Simulation summary

According to r²SCAN+rVV10, Ba6SbTe2I3 in C2/m has a volume of the conventional unit cell of 1033 Å³ and a number of atoms in the cell of 24.

According to r²SCAN, ErVO4 in I41/amd has a volume of the conventional unit cell of 310.6 Å³, a number of formula units Z of 4 and a volume per atom of 12.94 Å³.

At the r²SCAN level, Ca3Sb in Pnma shows a volume of the conventional unit cell of 562.6 Å³ and a number of atoms in the cell of 16.

At the HSE level, Li₂Zn₃Al in R3̄m shows a volume of the conventional unit cell (hexagonal axes) of 294.8 Å³ and a number of atoms in the cell of 18.

At the GGA-PBEsol level, Sn2ZnS2Se in Imm2 shows a volume of the conventional unit cell of 314.2 Å³, a number of atoms in the cell of 12 and a volume per atom of 26.19 Å³.

According to PET-OMat-S (machine-learned potential), AuVCGe in R3m has a volume of the conventional unit cell (hexagonal axes, Z = 3) of 205.3 Å³ and a volume per atom of 17.11 Å³.

According to r²SCAN+rVV10, Hf₂PNSe in R3̄m has a volume of the conventional unit cell (hexagonal axes, Z = 6) of 545.7 Å³.

At the r²SCAN+rVV10 level, La₂SiO₄Te in Pbcm shows a volume of the conventional unit cell of 533.8 Å³ and a number of atoms in the cell of 32.

According to GGA-PBEsol, CoNi₃Mn₂ in P3m1 has a volume of the conventional unit cell of 62.13 Å³ and a number of atoms in the cell of 6.

At the Stillinger-Weber (force field) level, CdHgS2 in Pmc21 shows a volume of the conventional unit cell (8 atoms) of 199.9 Å³.

According to r²SCAN, Ca₅V₄O₉ in I4/mmm has a volume of the conventional unit cell (36 atoms) of 429.5 Å³ and a volume per atom of 11.93 Å³.

At the DFT-LDA level, In₂AlP₂As in P3̄m1 shows a volume of the conventional unit cell of 115.2 Å³, a number of atoms in the cell of 6 and a volume per atom of 19.19 Å³.

According to MACE-MPA-0 (machine-learned potential), Sc₂AgP₂O in C2/m has a volume of the conventional unit cell (Z = 4) of 390.8 Å³.

At the r²SCAN level, Y₂Ag₄In₃ in P3̄m1 shows a volume of the conventional unit cell of 194.5 Å³, a number of atoms in the cell of 9 and a volume per atom of 21.61 Å³.

According to PET-OMAD-S (machine-learned potential), LaPt₃B in Pm3̄m has a volume of the conventional unit cell (Z = 1) of 84.40 Å³.

According to GGA-PBE, Sc3Be3Al2B in P-62m has a volume of the conventional unit cell of 133.4 Å³, a number of formula units Z of 1 and a volume per atom of 14.82 Å³.

At the r²SCAN level, Ta₂MnAl₃ in P6₃/mmc shows a volume of the conventional unit cell of 182.6 Å³, a number of formula units Z of 2 and a volume per atom of 15.22 Å³.

At the GGA-PBEsol level, MnNb2O6 in P42/mnm shows a volume of the conventional unit cell (Z = 2) of 206.3 Å³.

At the GGA-PBEsol level, EuRhGa in P4/nmm shows a volume of the conventional unit cell of 126.1 Å³ and a number of formula units Z of 2.

According to PET-MAD-S 1.6 (machine-learned potential), CaLa2Cu in P4mm has a volume of the conventional unit cell (4 atoms) of 120.7 Å³.

According to optB86b-vdW, Li(H2SeO3)(HSeO3) in Pc has a volume of the conventional unit cell of 257.0 Å³ and a number of atoms in the cell of 24.

At the GGA-PBEsol level, Cu₂SeSO₈ in Amm2 shows a volume of the conventional unit cell of 274.7 Å³, a number of atoms in the cell of 24 and a volume per atom of 11.45 Å³.

According to r²SCAN+U, KBaCoF₆ in F4̄3m has a volume of the conventional unit cell (Z = 4) of 515.5 Å³.

According to r²SCAN, Sr₂AuC in Cmcm has a volume of the conventional unit cell (Z = 4) of 404.0 Å³.

At the HSE level, AgF₃ in R3̄c shows a volume of the conventional unit cell (hexagonal axes, Z = 6) of 366.7 Å³.

At the r²SCAN level, MnAu₃Zn₂ in P4/mmm shows a volume of the conventional unit cell (6 atoms) of 95.58 Å³ and a volume per atom of 15.93 Å³.

At the GGA-PBEsol level, SnGeSi₄ in P3m1 shows a volume of the conventional unit cell (6 atoms) of 136.8 Å³.

According to r²SCANh, half-Heusler ScRhTe has a volume of the conventional unit cell (12 atoms) of 245.2 Å³.

At the r²SCAN level, AgHg₂GaTe₄ in I4̄2m shows a volume of the conventional unit cell (16 atoms) of 528.7 Å³.

At the rev-vdW-DF2 level, NbS₂ in P6₃mc shows a volume of the conventional unit cell (6 atoms) of 116.2 Å³.

According to HSE, PdAgSn6 in P-1 has a volume of the conventional unit cell (Z = 1) of 196.3 Å³ and a volume per atom of 24.54 Å³.

According to PET-OMAD-S (machine-learned potential), Ga₃AlP₄ in R3m has a volume of the conventional unit cell (hexagonal axes, 24 atoms) of 484.7 Å³ and a volume per atom of 20.20 Å³.